Calculations on ScMgAu₄ (C2/m, no. 12) with r2SCAN yield a volume-normalized absorption cross section of a small nanosphere in water (400–700 nm) of 20 μm²/μm³ and a volume-normalized absorption cross section of a small nanosphere in water (700–1350 nm) of 7.2 μm²/μm³.